Calculated properties

orthorhombic Zr3PdPt2Ga2Al (Amm2)
functional: r2SCAN meta-GGA
unscreened plasma energy of free electrons: 3.07 eV
least unscreened plasma energy over polarisations: 0.87 eV
lowest plasmon: 15.83 eV
sunlight absorbed by an opaque piece: 45 %
daylight through a 10 nm film: 16 %
width of hyperbolic range: 0.39 eV

monoclinic Ba2Mg3Pd2 intermetallic (C2/m)
functional: r2SCAN meta-GGA
unscreened plasma energy of free electrons: 3.28 eV
least unscreened plasma energy over polarisations: 2.87 eV
lowest plasmon: 7.03 eV
plasmonic quality −ε1/ε2 at 633 nm: 0.70
sunlight absorbed by an opaque piece: 39 %
daylight through a 10 nm film: 40 %

monoclinic Ba3Pt4Ga2 intermetallic (C2/m)
functional: r2SCAN meta-GGA
unscreened plasma energy of free electrons: 2.87 eV
least unscreened plasma energy over polarisations: 1.82 eV
lowest plasmon: 23.20 eV
sunlight absorbed by an opaque piece: 51 %
daylight through a 10 nm film: 34 %
width of hyperbolic range: 0.00 eV

orthorhombic Mg5Zn2In4 intermetallic (Pbam)
functional: r2SCAN meta-GGA
unscreened plasma energy of free electrons: 6.41 eV
least unscreened plasma energy over polarisations: 5.23 eV
lowest plasmon: 11.56 eV
plasmonic quality −ε1/ε2 at 633 nm: 1.7
sunlight absorbed by an opaque piece: 15 %
daylight through a 10 nm film: 16 %

tetragonal LaY4 intermetallic (I4/m)
functional: r2SCAN meta-GGA
unscreened plasma energy of free electrons: 2.35 eV
lowest plasmon: 11.35 eV
plasmonic quality −ε1/ε2 at 633 nm: 0.32
sunlight absorbed by an opaque piece: 39 %
daylight through a 10 nm film: 28 %
mean interband ε2 from 800 to 2500 nm: 36

2H-niobium(IV) sulfide
functional: r²SCAN+rVV10
unscreened plasma energy of free electrons: 4.21 eV
least unscreened plasma energy over polarisations: 2.00 eV
lowest plasmon: 8.37 eV
plasmonic quality −ε1/ε2 at 633 nm: 0.11
sunlight absorbed by an opaque piece: 58 %
daylight through a 10 nm film: 67 %

trigonal HfAgB (hafnium silver boride) (P-3m1)
functional: r2SCAN meta-GGA
unscreened plasma energy of free electrons: 2.79 eV
least unscreened plasma energy over polarisations: 2.58 eV
lowest plasmon: 16.20 eV
plasmonic quality −ε1/ε2 at 633 nm: 0.57
sunlight absorbed by an opaque piece: 39 %
daylight through a 10 nm film: 34 %

Nb3Au (P4/mmm)
functional: r2SCAN meta-GGA
unscreened plasma energy of free electrons: 5.12 eV
least unscreened plasma energy over polarisations: 4.90 eV
lowest plasmon: 12.79 eV
plasmonic quality −ε1/ε2 at 633 nm: 0.10
sunlight absorbed by an opaque piece: 36 %
daylight through a 10 nm film: 17 %

rhombohedral YSc2Ir9 intermetallic (R-3m)
functional: r2SCAN meta-GGA
unscreened plasma energy of free electrons: 3.18 eV
least unscreened plasma energy over polarisations: 3.03 eV
lowest plasmon: 14.80 eV
plasmonic quality −ε1/ε2 at 633 nm: 0.19
sunlight absorbed by an opaque piece: 33 %
daylight through a 10 nm film: 14 %

hexagonal LaPt6B2 (lanthanum platinum boride) (P6/mmm)
functional: r2SCAN meta-GGA
unscreened plasma energy of free electrons: 5.21 eV
sunlight absorbed by an opaque piece: 44 %
daylight through a 10 nm film: 22 %
mean interband ε2 from 800 to 2500 nm: 19

tetragonal Mg2Cu2AgZn5 intermetallic (P4/mbm)
functional: r2SCAN meta-GGA
unscreened plasma energy of free electrons: 6.13 eV
least unscreened plasma energy over polarisations: 5.68 eV
lowest plasmon: 11.83 eV
plasmonic quality −ε1/ε2 at 633 nm: 1.5
sunlight absorbed by an opaque piece: 19 %
daylight through a 10 nm film: 21 %

monoclinic ordered YHf0.5Zr0.5P2 (P2/m)
functional: r2SCAN meta-GGA
unscreened plasma energy of free electrons: 5.00 eV
least unscreened plasma energy over polarisations: 4.85 eV
lowest plasmon: 17.84 eV
sunlight absorbed by an opaque piece: 53 %
daylight through a 10 nm film: 46 %
width of hyperbolic range: 0.00 eV